| formula | symmetry | system | theory | remark | result | measured |
|---|---|---|---|---|---|---|
| PbTa2V2O11 | R-3m, No. 166 | mobile holes (h⁺) | r²SCAN+SOC | - | Seebeck coefficient α for a doping density of 1e+18/cm³ at 600 K 763 μV K⁻¹; Seebeck coefficient α for a doping density of 1e+19/cm³ at 600 K 565 μV K⁻¹; Seebeck coefficient α for a doping density of 1e+20/cm³ at 600 K 370 μV K⁻¹; Seebeck coefficient α for a doping density of 1e+21/cm³ at 600 K 191 μV K⁻¹ | - |
| Ga2B4As3Sb3 | P3m1, No. 156 | neutral V_Sb (site 3 of 3), 36-atom supercell | r2SCAN | doubtful | total magnetic moment per cell 0.100 μB; maximum local spin moment 0.024 μB | - |
| Ni4Rh3 | I4/mmm | - | r2SCAN | - | number of electrons in occupied 3d states per Ni atom 8.7; occupied Ni 3d band centre relative to E_F -2.31 eV; number of electrons in occupied 4d states per Rh atom 8.2; occupied Rh 4d band centre relative to E_F -3.06 eV | - |
| Ti3Pd4In2 | C2/m, No. 12 | - | r2SCAN | - | theoretical band-gap energy 0.0 eV | - |
| Sc5Si3(10-10) (P6_3/mcm) on a La2O2Se(01-11) (P-3m1) substrate | - | - | r²SCAN+rVV10 with HSE06 band edges | this method failed a lab check: a barrier's change between two metals on one substrate | Schottky barrier to the conduction band 0.614 eV; Schottky barrier to the valence band 2.65 eV | - |
| Ni2Mn3Sb(PO4)6 | P1, No. 1 | - | r²SCAN+U | - | elastic stiffness C24 27.0 GPa; elastic stiffness C25 -10.5 GPa; elastic stiffness C26 -21.7 GPa; elastic stiffness C34 6.1 GPa; elastic stiffness C35 25.3 GPa; elastic stiffness C36 -4.6 GPa | - |
| ZrSiSe(001) (P4/nmm) covered by In(001) (I4/mmm) | - | - | r²SCAN+rVV10 | - | work of interfacial separation 0.519 J/m2; minimum distance across the interface d_min 2.91 Å; contact potential difference V_CPD -0.971 eV | - |
| Ca3AgGa3Sn2 | P-62m, No. 189 | - | r2SCAN | - | number of electrons in occupied 5s states per Sn atom 1.5; occupied Sn 5s band centre relative to E_F -7.38 eV; number of electrons in occupied 5p states per Sn atom 3.4; occupied Sn 5p band centre relative to E_F -2.18 eV | - |
| Ca4NF5 | Immm, No. 71 | - | r²SCAN+U, scaled to measurement | - | Mn²⁺ emission energy (r2SCAN+U) 1.84 eV | - |
| AlSi6CGe6 | P1 | close pair | r2SCAN | doubtful | pair association energy (negative favors association) -0.182 eV | - |
| MgZrBi | P4/nmm, No. 129 | - | r2SCAN | - | density of states at the Fermi energy including spin-orbit interaction 0.26 per eV per atom | - |
| MgNiO3 | R-3 | at 600 K | r²SCAN+U | - | lattice thermal conductivity (k_L) 11 W/m·K; κ_lat without phonon-isotope scattering 11 W/m·K; κ_L at 100 nm grain size 7.9 W/m·K; lattice component of thermal diffusivity 2.8 mm²/s; constant-volume volumetric heat capacity ρc_v 4.03 MJ/(m³ K); anharmonic phonon linewidth as a percentage of phonon frequency (weighted by heat capacity) 1.7 | - |
| swedenborgite (NaBe4SbO7) | - | - | r2SCAN | - | ferroelectric switching barrier (upper bound) 814 meV atom⁻¹; upper bound on the ideal switching field 192 MV/cm; total-energy difference E(nonpolar reference) − E(polar) 814 meV atom⁻¹ | - |
| Y(0001) on TiB(210) (FeB structure) | - | - | r²SCAN+rVV10 | - | work of separation (WoS) 3.04 J/m2; work of adhesion (capped at twice the metal surface energy) 2.42 J/m2; Young contact angle θ_Y 0 deg; equilibrium interfacial distance d_0 2.13 Å | - |
| Ba2Ge | Pnma, No. 62 | H_i, in the growth regime where the defect forms most readily | r²SCAN with HSE06 band edges | further charges may be stable | ΔE_f(q = +1) with the Fermi energy at the VBM 0.37 eV; ΔE_f(q = -1) with the Fermi energy at the VBM 0.77 eV | - |
| Ga7N5P2 | R3m, No. 160 | - | r2SCAN | - | crystal density 5.374 g/cm3; mean nearest-neighbor separation 2.002 Å; unit-cell edge length a 3.364 Å; c-axis lattice parameter 58.65 Å; d_avg (Ga site to first-shell neighbours) 2.011 Å | - |
| 2H-MoS2 | P63/mmc | electrons | HSE06+SOC | - | Seebeck coefficient α for a doping density of 1e+18/cm³ at 600 K -680 μV K⁻¹; Seebeck coefficient α for a doping density of 1e+19/cm³ at 600 K -482 μV K⁻¹; Seebeck coefficient α for a doping density of 1e+20/cm³ at 600 K -287 μV K⁻¹; Seebeck coefficient α for a doping density of 1e+21/cm³ at 600 K -122 μV K⁻¹ | - |
| La4CuGe8 | Pmm2 | - | r2SCAN | - | bare intraband plasma frequency ħω_p 3.59 eV; lowest of the three principal unscreened plasma energies 0.76 eV; lowest bulk plasmon energy 13.88 eV; solar energy absorption of an opaque layer 46 %; luminous transmittance T_lum for a 10 nm thin film 29 %; energy width ΔE of the hyperbolic window 0.00 eV | - |
| Gd2FeSbO7 | Imma, No. 74 | - | r²SCAN+U shifted to the HSE06 gap | - | refractive index extrapolated to infinite wavelength 2.06; high-frequency dielectric constant ε_∞ 4.22; real refractive index (589 nm) 2.11; static electronic birefringence 0.058; birefringence at 589 nm 0.074; V_d 26 | - |
| YRh2Zn10 | Fmmm, No. 69 | - | r2SCAN | - | Drude plasma frequency 5.08 eV; r.m.s. Fermi speed 6.02 ×10⁵ m/s; figure of merit ρ_0λ 12.2 ×10⁻¹⁶ Ω m²; smallest intraband plasma frequency 4.81 eV; maximum Drude plasma frequency 5.41 eV; product of bulk resistivity and mean free path (ρ_0λ) along the optimal axis 11.1 ×10⁻¹⁶ Ω m² | - |
| CsCu(SO4)2 | C2/m, No. 12 | - | r2SCAN | - | enthalpy of formation -1.4 eV/atom | - |
| CuSO4 | C2/c, No. 15 | temperature: 600 K | r2SCAN | - | cutoff frequency for 50% of the phonon heat transport in 100 nm grains 61 cm^-1; cutoff frequency for 90% of the phonon heat transport in 100 nm grains 255 cm^-1 | - |
| a-Ge–As–Te–S (5 at.% Ge, 40 at.% As, 49 at.% Te and 6 at.% S) | - | - | HSE06 | a learned potential made the glass | theoretical band gap excluding tail states 1.479 eV | - |
| KAuSe2 | P4/mbm, No. 127 | electrons as charge carriers | HSE06+SOC | - | maximum PF/τ at room temperature 41 ×10¹⁰ W/(m K² s); maximum PF/τ at 600 K 91 ×10¹⁰ W/(m K² s); maximum PF/τ at 900 K 120 ×10¹⁰ W/(m K² s) | - |
| K2LaYO4 | P2/m, No. 10 | [010], [001] shear strain component = +2.25% | r²SCAN+D3(BJ) | - | frequency of the lowest Γ-point optical mode (negative values denote imaginary frequencies) 87.10 cm^-1; mean electronic dielectric constant ε_∞ 3.426; mean long-wavelength refractive index 1.851 | - |
| Na2PtO3 | Fddd | - | r2SCAN | - | enthalpy of formation -1.3 eV/atom | - |
| GaS | Pnnm, No. 58 | initial symmetry Pnnm | PBEsol | doubtful | theoretical band-gap energy 2.0 eV | GaS (P63/mmc): band gap = 2.5 eV |
| Ba2LaTaO6 | P21/c | holes | r²SCAN+SOC | - | Seebeck coefficient α for a doping density of 1e+18/cm³ at 900 K 878 μV K⁻¹; Seebeck coefficient α for a doping density of 1e+19/cm³ at 900 K 679 μV K⁻¹; Seebeck coefficient α for a doping density of 1e+20/cm³ at 900 K 481 μV K⁻¹; Seebeck coefficient α for a doping density of 1e+21/cm³ at 900 K 285 μV K⁻¹ | - |
| WTiS2Se2 | R3m, No. 160 | - | rVV10 | - | C44 9.27 GPa; polycrystalline Poisson's ratio ν (Hill average) 0.276 | - |
| K2BaCeO4 | P2/m, No. 10 | - | r²SCAN shifted to the HSE06 gap | - | refractive index at 39° from [001] at a wavelength of 589 nm 1.80; RI at 589 nm (along b) 1.89; index of refraction at 589 nm along a principal axis tilted 19° from a 1.97 | - |
| CsCu3Sc2S5 | Cmcm, No. 63 | - | r2SCAN | - | energy above the ground-state hull 3 meV atom⁻¹; atomisation energy per atom 4.55 eV/atom; crystal density 4.49 g/cm3 | - |
| GeOSe | I2_12_12_1, No. 24 | - | r²SCAN shifted to the HSE06 gap | - | theoretical absorption threshold measured from the band-gap energy 0.88 eV; E_onset (direct absorption, α = 10/μm) 3.77 eV; direct absorption coefficient at 589 nm 0.00 per μm; ideal solar conversion efficiency of a 0.5 micron thick PV cell without phonon-assisted absorption 1.5 % | - |